First-principles data

We ran rVV10 on Pb2Sb2S3Po2 (P-3m1) and found that its cell volume (9 atoms) is 271.5 Å³.
We ran r2SCAN on Ca2Cu3Al (P63/mmc) and found that its unit cell volume is 216.6 Å³, its number of atoms in the cell is 12 and its volume per atom is 18.05 Å³.
When SnGe9 (R3m) is calculated with GFN1-xTB (tight binding), the unit-cell volume (hexagonal axes) is 752.4 Å³ and the number of formula units Z is 3.
When LuAuSn (F-43m) is calculated with PBEsol, the unit-cell volume is 283.5 Å³ and the number of atoms in the cell is 12.